First-principles data

- spinel ZnV2O4: DFT (r2SCAN) unit cell volume 583.5 Å³, number of formula units Z 8